- gamma-titanium monohydride (P42/mmc): MACE-MPA-0 (machine-learned potential) cell volume 39.81 Å³, number of atoms in the cell 4, volume per atom 9.952 Å³
- BaCuCrF6 (C2): PBEsol cell volume (Z = 2) 283.5 Å³
- PbSn4S5 (I4/mmm): PBEsol cell volume 481.0 Å³, number of atoms in the cell 20, volume per atom 24.05 Å³
- NaLi2BiCl6 (R3): PBEsol cell volume (hexagonal axes) 690.6 Å³, number of formula units Z 3
- NaMnPaS4 (Imma): r²SCAN cell volume 673.4 Å³, number of formula units Z 4, volume per atom 24.05 Å³
- Ti3Pd4Cu2 (C2/c): r²SCAN cell volume (36 atoms) 522.0 Å³, volume per atom 14.50 Å³
- HfTiNi4 (F-43m): HSE06 cell volume 309.2 Å³, number of atoms in the cell 24
- rock salt yttrium arsenide (Fm-3m): PBE cell volume 197.8 Å³, number of atoms in the cell 8
- Al4PNSb2 (P-4m2): HSE06 cell volume 166.6 Å³, number of formula units Z 1
- silver iodide (P3m1): HSEsol cell volume (12 atoms) 402.2 Å³, volume per atom 33.52 Å³
- Mg2Ru2Ge (P4/mbm): r²SCAN cell volume (Z = 2) 166.3 Å³
- monocalcium aluminate (R-3m): r²SCAN cell volume (hexagonal axes, Z = 3) 235.8 Å³, volume per atom 11.23 Å³